At the DFT-r2SCAN level, Rh5Ta3 (No. 38) shows a conventional cell volume (16 atoms) of 242.0 Å³. According to PET-OMat-S (machine-learned potential), ZnCdB4H16 (Cmm2) has a conventional cell volume (44 atoms) of 402.1 Å³. At the EAM (force field) level, L12 FeNi3 shows a conventional cell volume (4 atoms) of 44.40 Å³. According to DFT-PBEsol, VFe4AlSi2 (R-3m) has a conventional cell volume (hexagonal axes, 24 atoms) of 255.6 Å³.